At the HSE06 level, CsReBrCl3 (space group Ama2) shows a calculated lowest direct bandgap of 1.87 eV, a calculated E<sub>g</sub>^SOC of 1.78 eV and a calculated direct gap E<sub>g</sub>,dir with spin-orbit coupling included of 1.78 eV.